| Crystal | Symmetry | Functional | Result |
|---|---|---|---|
| ScB3N4 | Pm | PET-MAD-S 1.6 (machine-learned potential) | cell volume (Z = 1) 65.23 Å³; volume per atom 8.154 Å³ |
| Ni3LaB4O12 | R32, no. 155 | GGA-PBEsol | cell volume (hexagonal axes, Z = 3) 573.0 Å³ |